{"formula": "Mg₄ZrPd₁₅", "sg": "P4/mmm", "xc": "Meep, on r2SCAN", "wire-grid extinction ratio at 248 nm [dB]": 20.2, "wire-grid transmittance at 248 nm [%]": 45}
{"formula": "Ni₃AlO₆", "sg": "R3", "case": "gap: HSE06, wavelength: 248, period: 100, width: 30, height: 150", "xc": "an index that was given by hand", "remark": "with an index that was given by hand", "wire-grid extinction ratio at 248 nm [dB]": 16.4, "wire-grid transmittance at 248 nm [%]": 45, "film's refractive index n at 248 nm": 1.74, "film's extinction coefficient k at 248 nm": 1.21}